Simulation summary

Q: What does r2SCAN with HSE06 band edges give for a missing fluorine atom (v_F) in Na4AgF5 (Immm) (crystallographic position 4j, x/a = 0.5, y/b = 0, z/c = 0.11) (remark: further charges may be stable)?
A: The E_ZPL (hole capture, initial charge 0) is 2.23 eV, the dFC (hole capture, initial charge state 0) is 1.38 eV, the mean phonon energy Eph for capture of a hole by the 0 charge state is 32 meV, the lower-bound Huang-Rhys factor for capture of a hole by the defect with charge 0 is 42.5, the classical nonradiative hole-trapping barrier (defect charge 0 before capture) is 0.13 eV and the photoluminescence peak energy for radiative recombination of a valence-band hole with the defect in charge state 0 is 0.85 eV.

Task: estimate the r2SCAN+rVV10 with HSE06 band edges result for substitutional terbium on the zinc site (Tb_Zn) in MgZnTe2 (P-4m2) (remark: further charges may be stable).
Answer: E_ZPL (hole capture, initial charge 0) 2.32 eV, dFC (hole capture, initial charge state 0) 0.13 eV, photoluminescence peak energy for radiative recombination of a valence-band hole with the defect in charge state 0 2.19 eV and emission FWHM at 300 K for hole capture in charge state 0 0.19 eV

Task: estimate the r2SCAN+rVV10 with HSE06 band edges result for I on Te's site in wurtzite ZnTe (P63mc).
Answer: E_ZPL (hole capture, initial charge -1) 1.92 eV, dFC (hole capture, initial charge state -1) 0.40 eV, mean phonon energy Eph for capture of a hole by the -1 charge state 12 meV, lower-bound Huang-Rhys factor for capture of a hole by the defect with charge -1 33.8, classical nonradiative hole-trapping barrier (defect charge -1 before capture) 1.46 eV and photoluminescence peak energy for radiative recombination of a valence-band hole with the defect in charge state -1 1.52 eV

Task: estimate the r2SCAN with HSE06 band edges result for a native copper interstitial (Cu_i) in Cu3AsS4 (Pmn2_1).
Answer: E_ZPL (hole capture, initial charge 0) 0.67 eV, dFC (hole capture, initial charge state 0) 0.19 eV, mean phonon energy Eph for capture of a hole by the 0 charge state 23 meV, lower-bound Huang-Rhys factor for capture of a hole by the defect with charge 0 8.3, classical nonradiative hole-trapping barrier (defect charge 0 before capture) 0.31 eV and photoluminescence peak energy for radiative recombination of a valence-band hole with the defect in charge state 0 0.48 eV

Q: What does r2SCAN+rVV10 with HSE06 band edges give for substitutional chlorine on the oxygen site (Cl_O) in C6H7BrO3 (P2_12_12_1) (4a position with (x, y, z) = (0.18, 0.53, 0.74))?
A: The 0–0 transition energy for electron capture starting from charge state 0 is 3.01 eV and the E_rel (e⁻ capture at q = 0) is 2.20 eV.

Task: estimate the r2SCAN with HSE06 band edges result for antisite gallium on the sulfur sublattice (Ga_S) in chalcopyrite silver gallium sulfide (I-42d) (remark: further charges may be stable).
Answer: E_ZPL (hole capture, initial charge 0) 1.23 eV, dFC (hole capture, initial charge state 0) 0.27 eV, mean phonon energy Eph for capture of a hole by the 0 charge state 24 meV, lower-bound Huang-Rhys factor for capture of a hole by the defect with charge 0 11.4, classical nonradiative hole-trapping barrier (defect charge 0 before capture) 0.85 eV and photoluminescence peak energy for radiative recombination of a valence-band hole with the defect in charge state 0 0.96 eV

Q: What does r2SCAN with HSE06 band edges give for substitutional chlorine on the oxygen site (Cl_O) in magnesium selenite (MgSeO3) (Pnma) (crystallographic site 8d, x/a = 0.18, y/b = 0.08, z/c = 0.36)?
A: The E_ZPL (hole capture, initial charge 0) is 2.92 eV, the dFC (hole capture, initial charge state 0) is 1.12 eV, the mean phonon energy Eph for capture of a hole by the 0 charge state is 53 meV, the lower-bound Huang-Rhys factor for capture of a hole by the defect with charge 0 is 21.1, the classical nonradiative hole-trapping barrier (defect charge 0 before capture) is 0.72 eV and the photoluminescence peak energy for radiative recombination of a valence-band hole with the defect in charge state 0 is 1.80 eV.

Q: What does r2SCAN with HSE06 band edges give for substitutional lithium on the zinc site (Li_Zn) in Zn2GeSiN4 (I-4) (Wyckoff 2c, x = 0, y = 0.5, z = 0.25) (remark: further charges may be stable)?
A: The 0–0 transition energy for electron capture starting from charge state 0 is 3.27 eV, the E_rel (e⁻ capture at q = 0) is 0.67 eV, the mean phonon energy ħω for electron capture at q = 0 is 69 meV, the lower bound on the Huang–Rhys factor S for electron capture in charge state 0 is 9.7, the classical electron capture barrier for charge state 0 is 2.51 eV and the peak emission energy Eem for electron capture at charge 0 (if radiative) is 2.60 eV.

Task: estimate the r2SCAN with HSE06 band edges result for substitutional zirconium on the indium site (Zr_In) in In(SeO3)(OH) (P-1) (2i site at (0.31, 0.69, 0.49)).
Answer: E_ZPL (hole capture, initial charge -1) 3.90 eV, dFC (hole capture, initial charge state -1) 2.03 eV, mean phonon energy Eph for capture of a hole by the -1 charge state 31 meV, lower-bound Huang-Rhys factor for capture of a hole by the defect with charge -1 66.6, classical nonradiative hole-trapping barrier (defect charge -1 before capture) 0.43 eV and photoluminescence peak energy for radiative recombination of a valence-band hole with the defect in charge state -1 1.86 eV

Q: What does r2SCAN with HSE06 band edges give for a native selenium interstitial (Se_i) in CdZn4Se5 (R3m)?
A: The 0–0 transition energy for electron capture starting from charge state +1 is 1.54 eV, the E_rel (e⁻ capture at q = +1) is 0.26 eV, the mean phonon energy ħω for electron capture at q = +1 is 24 meV, the lower bound on the Huang–Rhys factor S for electron capture in charge state +1 is 10.9, the classical electron capture barrier for charge state +1 is 1.58 eV and the peak emission energy Eem for electron capture at charge +1 (if radiative) is 1.28 eV.

Q: What does r2SCAN with HSE06 band edges give for Si on Cu's site in Cu2SiSeS2 (Imm2) (remark: further charges may be stable)?
A: The E_ZPL (hole capture, initial charge 0) is 1.04 eV, the dFC (hole capture, initial charge state 0) is 0.35 eV, the mean phonon energy Eph for capture of a hole by the 0 charge state is 25 meV, the lower-bound Huang-Rhys factor for capture of a hole by the defect with charge 0 is 14.3, the classical nonradiative hole-trapping barrier (defect charge 0 before capture) is 0.34 eV and the photoluminescence peak energy for radiative recombination of a valence-band hole with the defect in charge state 0 is 0.69 eV.

Task: estimate the r2SCAN with HSE06 band edges result for substitutional nitrogen on the oxygen site (N_O) in MgPdPt2O6 (Cmmm) (8p position with fractional coordinates 0.21, 0.37, 0).
Answer: E_ZPL (hole capture, initial charge -1) 1.18 eV, dFC (hole capture, initial charge state -1) 0.57 eV, mean phonon energy Eph for capture of a hole by the -1 charge state 38 meV, lower-bound Huang-Rhys factor for capture of a hole by the defect with charge -1 15.2, classical nonradiative hole-trapping barrier (defect charge -1 before capture) 0.16 eV and photoluminescence peak energy for radiative recombination of a valence-band hole with the defect in charge state -1 0.61 eV